DFT results

[r2SCAN+rVV10] LiHgBS3 in Cc: net magnetic moment = 0.00 μB/formula unit
[r2SCAN+rVV10] lutetium magnesium selenide Lu2MgSe4 in P4_122, No. 91: net magnetic moment = 0.00 μB/formula unit
[DFT-r2SCAN] V-Mn-Ru-Al compound VMnRuAl in P4mm, No. 99: net magnetic moment = 1.87 μB/formula unit
[DFT-r2SCAN] iridium oxide in P4_2/mnm, No. 136: net magnetic moment = 0.00 μB/formula unit
[r2SCAN+rVV10] lanthanum zinc oxide La5Zn2O2 in Ima2, No. 46: net magnetic moment = 0.00 μB/formula unit
[rev-vdW-DF2] pyrite-type manganese ditelluride in Pa-3, No. 205 (remark: in its own antiferromagnetic order): net magnetic moment = 0.00 μB/formula unit
[r2SCAN+rVV10] BiTe2O5Cl in P4/mmm, No. 123: net magnetic moment = 0.00 μB/formula unit
[DFT-r2SCAN] TaNF in P6_3/mmc, No. 194: net magnetic moment = 0.00 μB/formula unit
[DFT-r2SCAN] RuLa3O4N2 in Pc, No. 7: net magnetic moment = 0.00 μB/formula unit
[DFT-PBEsol] Sc2CoRu2Si in Cmcm: net magnetic moment = 0.00 μB/formula unit
[r2SCAN+rVV10] lutetium silver telluride LuAgTe2 in P3m1, No. 156: net magnetic moment = 0.00 μB/formula unit
[DFT-r2SCAN] uranium iron silicide UFeSi in Pnma, No. 62 (remark: the magnetic order is undecided): net magnetic moment = 0.53 μB/formula unit
[DFT-PBEsol] rutile MoO2 in P42/mnm: net magnetic moment = 1.86 μB/formula unit
[r2SCAN+rVV10] Zn(OH)2·H2O in Fdd2, No. 43: net magnetic moment = 0.00 μB/formula unit
[DFT-r2SCAN] V4SiC3 in P63/mmc: net magnetic moment = 0.00 μB/formula unit
[DFT-r2SCAN] Mg3BN3 in P63/mmc: net magnetic moment = 0.00 μB/formula unit